Simulation summary

## Pb2SO5 [C2/m]
SCAN results
unit-cell volume (Z = 4): 488.8 Å³
volume per atom: 15.28 Å³

## SrBeI4 [P4/nbm]
r2SCAN+rVV10 results
unit-cell volume (12 atoms): 441.5 Å³

## In2GeSTe2 [I4mm]
GGA-PBEsol results
unit-cell volume (Z = 2): 309.1 Å³
volume per atom: 25.76 Å³

## BaSr2Cd3Sb4 [I-42d]
r2SCAN+rVV10 results
unit-cell volume (40 atoms): 1210 Å³

## Ti2Ge [I4/mcm]
HSE results
unit-cell volume (12 atoms): 191.6 Å³
volume per atom: 15.97 Å³

## MnPd3Pt2 [C2]
HSE results
remark: not the ground state
unit-cell volume (Z = 2): 180.8 Å³

## Cs2CuBeF6 [P21/m]
r²SCAN results
unit-cell volume (Z = 2): 401.2 Å³
volume per atom: 20.06 Å³

## C16H14O2S [P-1]
r2SCAN+rVV10 results
unit-cell volume: 631.6 Å³
number of formula units Z: 2

## K2BaSrSb2 [P-4m2]
r²SCAN results
unit-cell volume (6 atoms): 268.3 Å³

## BaThAlAs3 [Pnma]
r2SCANh results
unit-cell volume (Z = 4): 697.4 Å³

## Ba2AlO3Cl [P4/nmm]
BEEF-vdW results
unit-cell volume: 252.7 Å³
number of formula units Z: 2
volume per atom: 18.05 Å³

## Sc2PdAu3 [P4mm]
OFR2 results
unit-cell volume: 105.8 Å³
number of formula units Z: 1
volume per atom: 17.63 Å³

## Hf3Zr3S2Se10 [Cm]
rev-vdW-DF2 results
unit-cell volume: 884.7 Å³
number of atoms in the cell: 36

## Ga5AsSb4 [Cm]
LAK results
unit-cell volume (20 atoms): 585.2 Å³

## BaPb3 [R-3m]
r²SCAN results
unit-cell volume (hexagonal axes, Z = 9): 1235 Å³
volume per atom: 34.31 Å³

## B1 MnO
r2SCAN+U results
unit-cell volume: 87.92 Å³
number of atoms in the cell: 8